Computed values

Ba$_5$SnBi$_2$ [Pnma] / r2SCAN + SOC / spin-orbit-induced spin splitting in the valence band: 0.00 meV / valence-band spin-splitting constant: 0.00 eV Å / conduction-band spin splitting Δ$_c$: 0.00 meV / spin-splitting parameter α of the conduction band: 0.00 eV Å